First-principles data

With BEEF-vdW, we obtain for PdPtZn10 [C2/m] a cell volume V of 358.4 Å³ and a number of formula units Z of 2.

With DFT (PBE), we obtain for ordered Ta0.5Nb0.5P [C2] a unit cell volume (24 atoms) of 382.5 Å³.

With MACE-MPA-0 (machine-learned potential), we obtain for Li7BiO6 [R3] a cell volume V (hexagonal axes, 42 atoms) of 433.1 Å³.

With DFT (PBEsol), we obtain for Zr2CN [R-3m] a cell volume V (hexagonal axes, Z = 3) of 147.6 Å³.

With r²SCAN+U, we obtain for SrLa3Ni2O8 [Amm2] a unit cell volume of 370.2 Å³ and a number of formula units Z of 2.

With MACE-MPA-0 (machine-learned potential), we obtain for MnFeB2 [P21/m] a volume of the conventional unit cell of 62.41 Å³ and a number of formula units Z of 2.

With MACE-MPA-0 (machine-learned potential), we obtain for MgSc2Au [P4/mmm] a unit cell volume of 84.65 Å³ and a number of atoms in the cell of 4.

Calculations on LuHfF7 [P21] with r2SCAN meta-GGA yield a conventional cell volume of 267.5 Å³, a number of atoms in the cell of 18 and a volume per atom of 14.86 Å³.

With HSE06 hybrid DFT, we obtain for VMn4Mo5 [P4/mmm] a cell volume V of 132.2 Å³ and a number of atoms in the cell of 10.

Calculations on MnPoO3 [R-3] with r²SCAN+U yield a unit-cell volume (hexagonal axes, 30 atoms) of 443.4 Å³.

Calculations on NaBa4Sb3O12 [Im-3m] with r2SCAN meta-GGA yield a unit cell volume of 572.0 Å³ and a number of formula units Z of 2.

With PET-MAD-S 1.6 (machine-learned potential), we obtain for Na5LiSe6 [P-62m] a unit cell volume (Z = 1) of 300.5 Å³.